Simulation summary

GGA-PBEsol predicts that Fe2NiB (Pnma) (+3% shear strain between [001] and [100]) has a DOS within ~0.4 eV of E_F of 0.882 states/eV per atom, a DOS spin polarization near E_F of -13.94 %, a maximum local spin moment of 1.846 μB, a strain-induced change in total energy of 2.724 meV atom⁻¹ and a shearing stress of 3.136 GPa.

r²SCAN+rVV10 predicts that Sc3RuAg2 (P4/mmm) has a DOS within ~0.4 eV of E_F of 0.648 states/eV per atom.

HSE gives a neutral N vacancy defect in filled beta-Mn-type Mo3Ni2N (24-atom cell) a DOS within ~0.4 eV of E_F of 0.519 states/eV per atom.

r²SCAN+D3(BJ)-ATM predicts that Y3Bi5O4 (C2) has a DOS within ~0.4 eV of E_F of 0.329 states/eV per atom.

GGA-PBEsol predicts that B-site C in YMn2B2 (I4/mmm) (1 in 10) has a DOS within ~0.4 eV of E_F of 0.740 states/eV per atom, a DOS spin polarization near E_F of 22.45 %, a total spin magnetic moment of the cell of 9.751 μB and a maximum local spin moment of 1.073 μB.

GGA-PBEsol gives Zr3CuAuIn (Pmma) (2 + 2 superlattice) a DOS within ~0.4 eV of E_F of 0.875 states/eV per atom.

r²SCAN predicts that Nb7Ir (R-3m) has a DOS within ~0.4 eV of E_F of 0.801 states/eV per atom.

vdW-DF-cx gives ZrScInAl (I4/mmm) a DOS within ~0.4 eV of E_F of 0.802 states/eV per atom and a mixing enthalpy with respect to P4/mmm Zr2InAl and P4/mmm Sc2InAl of 19.78 meV atom⁻¹.